Computed values

CuMoO4 [P-1]
functional: DFT (r2SCAN)
isochoric heat capacity CV at T = 50 K: 18.0 J/(mol K)
isochoric heat capacity CV at T = 100 K: 47.4 J/(mol K)
isochoric heat capacity CV at T = 200 K: 88.2 J/(mol K)
isochoric heat capacity CV at T = 298 K: 111.0 J/(mol K)
isochoric heat capacity CV at T = 600 K: 136.8 J/(mol K)
isochoric heat capacity CV at T = 1000 K: 144.6 J/(mol K)

Li4PbSnO6 [C2]
functional: DFT (r2SCAN)
isochoric heat capacity CV at T = 50 K: 35 J/(mol K)
isochoric heat capacity CV at T = 100 K: 98 J/(mol K)
isochoric heat capacity CV at T = 200 K: 194 J/(mol K)
isochoric heat capacity CV at T = 298 K: 240 J/(mol K)
isochoric heat capacity CV at T = 600 K: 282 J/(mol K)
isochoric heat capacity CV at T = 1000 K: 293 J/(mol K)

Ca6N2Se3 [R-3c]
functional: DFT (r2SCAN)
isochoric heat capacity CV at T = 50 K: 66 J/(mol K)
isochoric heat capacity CV at T = 100 K: 151 J/(mol K)
isochoric heat capacity CV at T = 200 K: 223 J/(mol K)
isochoric heat capacity CV at T = 298 K: 248 J/(mol K)
isochoric heat capacity CV at T = 600 K: 267 J/(mol K)
isochoric heat capacity CV at T = 1000 K: 272 J/(mol K)

Na14Cd2O9 [P-3]
functional: DFT (r2SCAN)
isochoric heat capacity CV at T = 50 K: 95 J/(mol K)
isochoric heat capacity CV at T = 100 K: 280 J/(mol K)
isochoric heat capacity CV at T = 200 K: 480 J/(mol K)
isochoric heat capacity CV at T = 298 K: 550 J/(mol K)
isochoric heat capacity CV at T = 600 K: 602 J/(mol K)
isochoric heat capacity CV at T = 1000 K: 615 J/(mol K)

CuMg2InSe4 [Cm]
functional: r²SCAN+rVV10
isochoric heat capacity CV at T = 50 K: 69.6 J/(mol K)
isochoric heat capacity CV at T = 100 K: 128.0 J/(mol K)
isochoric heat capacity CV at T = 200 K: 173.6 J/(mol K)
isochoric heat capacity CV at T = 298 K: 187.2 J/(mol K)
isochoric heat capacity CV at T = 600 K: 196.0 J/(mol K)
isochoric heat capacity CV at T = 1000 K: 198.4 J/(mol K)

Zn3Ga2Cr12S24 [I-4m2]
functional: DFT (r2SCAN)
isochoric heat capacity CV at T = 50 K: 127 J/(mol K)
isochoric heat capacity CV at T = 100 K: 418 J/(mol K)
isochoric heat capacity CV at T = 200 K: 771 J/(mol K)
isochoric heat capacity CV at T = 298 K: 894 J/(mol K)
isochoric heat capacity CV at T = 600 K: 988 J/(mol K)
isochoric heat capacity CV at T = 1000 K: 1009 J/(mol K)

PbTeF6 [P2_1/c]
functional: DFT (r2SCAN)
isochoric heat capacity CV at T = 50 K: 57.6 J/(mol K)
isochoric heat capacity CV at T = 100 K: 104.8 J/(mol K)
isochoric heat capacity CV at T = 200 K: 154.4 J/(mol K)
isochoric heat capacity CV at T = 298 K: 174.4 J/(mol K)
isochoric heat capacity CV at T = 600 K: 192.8 J/(mol K)
isochoric heat capacity CV at T = 1000 K: 196.8 J/(mol K)

wurtzite-stannite copper cadmium germanium sulfide (Cu2CdGeS4) [Pmn2_1]
functional: DFT (r2SCAN)
isochoric heat capacity CV at T = 50 K: 56.8 J/(mol K)
isochoric heat capacity CV at T = 100 K: 109.6 J/(mol K)
isochoric heat capacity CV at T = 200 K: 163.2 J/(mol K)
isochoric heat capacity CV at T = 298 K: 181.6 J/(mol K)
isochoric heat capacity CV at T = 600 K: 194.4 J/(mol K)
isochoric heat capacity CV at T = 1000 K: 197.6 J/(mol K)

Ba3SrCa2Te6 [C2/m]
functional: r²SCAN+rVV10
isochoric heat capacity CV at T = 50 K: 166 J/(mol K)
isochoric heat capacity CV at T = 100 K: 251 J/(mol K)
isochoric heat capacity CV at T = 200 K: 286 J/(mol K)
isochoric heat capacity CV at T = 298 K: 293 J/(mol K)
isochoric heat capacity CV at T = 600 K: 298 J/(mol K)
isochoric heat capacity CV at T = 1000 K: 299 J/(mol K)

lanthanum monogermanide (LaGe) [Cmcm]
functional: DFT (r2SCAN)
isochoric heat capacity CV at T = 50 K: 22.4 J/(mol K)
isochoric heat capacity CV at T = 100 K: 39.4 J/(mol K)
isochoric heat capacity CV at T = 200 K: 46.8 J/(mol K)
isochoric heat capacity CV at T = 298 K: 48.4 J/(mol K)
isochoric heat capacity CV at T = 600 K: 49.6 J/(mol K)
isochoric heat capacity CV at T = 1000 K: 49.8 J/(mol K)

Ga2VMoO6 [C2/c]
functional: r²SCAN+U
isochoric heat capacity CV at T = 50 K: 22 J/(mol K)
isochoric heat capacity CV at T = 100 K: 70 J/(mol K)
isochoric heat capacity CV at T = 200 K: 144 J/(mol K)
isochoric heat capacity CV at T = 298 K: 185 J/(mol K)
isochoric heat capacity CV at T = 600 K: 229 J/(mol K)
isochoric heat capacity CV at T = 1000 K: 242 J/(mol K)

CsCl-type RhIn [Pm-3m]
functional: DFT (r2SCAN)
isochoric heat capacity CV at T = 50 K: 17.4 J/(mol K)
isochoric heat capacity CV at T = 100 K: 36.2 J/(mol K)
isochoric heat capacity CV at T = 200 K: 45.8 J/(mol K)
isochoric heat capacity CV at T = 298 K: 48.0 J/(mol K)
isochoric heat capacity CV at T = 600 K: 49.4 J/(mol K)
isochoric heat capacity CV at T = 1000 K: 49.8 J/(mol K)

NiRuF6 [R-3]
functional: r²SCAN+U
isochoric heat capacity CV at T = 50 K: 26.4 J/(mol K)
isochoric heat capacity CV at T = 100 K: 74.4 J/(mol K)
isochoric heat capacity CV at T = 200 K: 135.2 J/(mol K)
isochoric heat capacity CV at T = 298 K: 163.2 J/(mol K)
isochoric heat capacity CV at T = 600 K: 188.8 J/(mol K)
isochoric heat capacity CV at T = 1000 K: 195.2 J/(mol K)

La7GdO12 [I2_12_12_1]
functional: DFT (r2SCAN)
isochoric heat capacity CV at T = 50 K: 84 J/(mol K)
isochoric heat capacity CV at T = 100 K: 216 J/(mol K)
isochoric heat capacity CV at T = 200 K: 370 J/(mol K)
isochoric heat capacity CV at T = 298 K: 430 J/(mol K)
isochoric heat capacity CV at T = 600 K: 480 J/(mol K)
isochoric heat capacity CV at T = 1000 K: 492 J/(mol K)

Hg3AsSe4I [P63mc]
functional: r²SCAN+rVV10
isochoric heat capacity CV at T = 50 K: 119.7 J/(mol K)
isochoric heat capacity CV at T = 100 K: 176.4 J/(mol K)
isochoric heat capacity CV at T = 200 K: 208.8 J/(mol K)
isochoric heat capacity CV at T = 298 K: 216.9 J/(mol K)
isochoric heat capacity CV at T = 600 K: 222.3 J/(mol K)
isochoric heat capacity CV at T = 1000 K: 224.1 J/(mol K)

NH4Ni(HCO2)Cl2 [C2/c]
functional: r²SCAN+U+rVV10
isochoric heat capacity CV at T = 50 K: 35 J/(mol K)
isochoric heat capacity CV at T = 100 K: 88 J/(mol K)
isochoric heat capacity CV at T = 200 K: 140 J/(mol K)
isochoric heat capacity CV at T = 298 K: 163 J/(mol K)
isochoric heat capacity CV at T = 600 K: 206 J/(mol K)
isochoric heat capacity CV at T = 1000 K: 241 J/(mol K)